Computed values

1. orthorhombic CuO4Re [Cmcm, #63]: r2SCAN+U+rVV10 shear elastic modulus 19 GPa, modulus of elasticity in tension 49 GPa
2. tetragonal CoPd4Pt4 [I4/mmm, #139]: r2SCAN with spin–orbit coupling orbital magnetic moment of cobalt with spins along c 0.092 Bohr magnetons
3. rhombohedral Co3Ge3RuSi [R3, #146]: PBEsol atomic volume 12 A^3/atom
4. a-Si-N-O (40 at.% N and 20 at.% O, balance Si), V_O defect, arithmetic mean over sites, Fermi level at E_V, with respect to molecular O2: HSE06 (remark: this method failed its lab check in oxides; a learned potential made the glass) E_form for charge state 0 5.17 eV